crystal & space group & functional & result \\
\hline
alpha-Cu3V2O8 & P-1 & harmonic phonons in HSE06 (with PBEsol+U's Born charges) & phonon entropy at 298 K calculated with the HSE06 hybrid functional 259 J/(mol K); isochoric phonon heat capacity at 298 K (harmonic, HSE06 hybrid functional) 238 J/(mol K); high-to-low edge ratio of the lowest-lying vibrational band gap with the HSE06 hybrid functional (1 for a gapless spectrum) 1.01; HSE06 highest zone-center phonon frequency without the non-analytical correction 941 cm-1; minimum phonon frequency ω_min from the HSE06 hybrid functional (negative if imaginary, otherwise 0) 0 cm-1; wavenumber of the lowest-lying q = 0 optical phonon at the HSE06 level (negative for an unstable mode) 84 cm-1 \\
Zr3Cu4Si6 & I4/mmm, No. 139 & r2SCAN & constant-volume heat capacity at 50 K 47 J/(mol K); constant-volume heat capacity at 100 K 151 J/(mol K); constant-volume heat capacity at 200 K 254 J/(mol K); constant-volume heat capacity at 298 K 289 J/(mol K); constant-volume heat capacity at 600 K 315 J/(mol K); constant-volume heat capacity at 1000 K 321 J/(mol K) \\